Calculated properties

Q: What does HSE06 give for Mg3WN4 (C2/m)?
A: The unit-cell volume (Z = 4) is 385.9 Å³.

Q: What does PET-OMAD-S (machine-learned potential) give for NbCu2Al3 (P4/mmm)?
A: The conventional cell volume (6 atoms) is 84.52 Å³.

Q: What does r²SCAN+U give for alpha-MnMoO4-type CrVO4?
A: The cell volume V (Z = 8) is 564.5 Å³ and the volume per atom is 11.76 Å³.

Q: What does r²SCAN+D3(BJ) give for GeBr4 (P-43m) (remark: doubtful)?
A: The unit cell volume (Z = 1) is 178.6 Å³.

Q: What does r2SCAN give for Cd2Zn3O5 (Pmn21)?
A: The unit cell volume is 990.4 Å³ and the number of formula units Z is 8.

Q: What does r²SCAN+D3(BJ)-ATM give for InSb3SeTe5 (R3m)?
A: The unit cell volume (hexagonal axes) is 948.6 Å³ and the number of formula units Z is 3.

Q: What does r2SCAN give for Li2GdAu4 (I4/mmm)?
A: The volume of the unit cell (Z = 2) is 258.3 Å³.

Task: estimate the PBEsol result for Cs2AgSnBr5Cl (I4mm).
Answer: unit cell volume (Z = 2) 649.6 Å³